DFT results

Task: estimate the r2SCAN result for the (111) surface of aluminum chromium selenide AlCr₄Se₈ (F-43m, no. 216) (outermost layer Cr, subsurface 3 Se and, on the other side, outermost layer Al, subsurface 4 Se).
Answer: average surface energy 0.52 J/m2 and azimuthally averaged mean surface stress (tensile > 0) 0.5 N/m

Task: estimate the r2SCAN result for the (100) surface of magnesium iridium boride Mg₁₀Ir₁₉B₁₆ (I-43m, no. 217) (outermost layer 2 B, subsurface 2 B and 2 Ir and, on the other side, outermost layer Mg, subsurface Mg₂B₄).
Answer: average surface energy 1.87 J/m2 and azimuthally averaged mean surface stress (tensile > 0) 1.5 N/m

Q: What does r2SCAN give for the (100) surface of intermetallic Ti₄Cr₃Mn₅ (Amm2, no. 38) (outermost layer 3 Mn, subsurface Ti and, on the other side, outermost layer Ti, subsurface Cr, Ti and CrMn₂)?
A: The average surface energy is 2.37 J/m2 and the azimuthally averaged mean surface stress (tensile > 0) is -1.0 N/m.

Task: estimate the r2SCAN result for the (101) surface of GdCoSi3 (I4mm) (ending in half a plane of Gd over Si).
Answer: average surface energy 1.54 J/m2 and azimuthally averaged mean surface stress (tensile > 0) 1.7 N/m

Q: What does r2SCAN give for the (10-11) surface of ordered In₀.₅Ga₀.₅O (R-3m, no. 166) (outermost layer half a plane of O, subsurface In and, on the other side, outermost layer half a plane of O, subsurface Ga)?
A: The average surface energy is 1.08 J/m2 and the azimuthally averaged mean surface stress (tensile > 0) is 0.4 N/m.

Q: What does r2SCAN give for the (101) surface of intermetallic HoMgSn (I4/mmm, no. 139) (outermost layer Mg, subsurface Ho and, on the other side, outermost layer Ho, subsurface Sn)?
A: The average surface energy is 1.35 J/m2 and the azimuthally averaged mean surface stress (tensile > 0) is 0.3 N/m.

Q: What does r2SCAN give for the (001) surface of holmium rhodium germanide HoRh₂Ge₂ (I4/mmm, no. 139) (outermost layer Ho, subsurface Ge and, on the other side, outermost layer Ge, subsurface 2 Rh)?
A: The average surface energy is 1.27 J/m2 and the azimuthally averaged mean surface stress (tensile > 0) is -0.2 N/m.

Task: estimate the r2SCAN result for the (110) surface of intermetallic TbNi₄Au (F-43m, no. 216) (outermost layer 2 Ni, subsurface TbNi₂Au and, on the other side, outermost layer TbNi₂Au, subsurface 2 Ni).
Answer: average surface energy 1.87 J/m2 and azimuthally averaged mean surface stress (tensile > 0) 1.8 N/m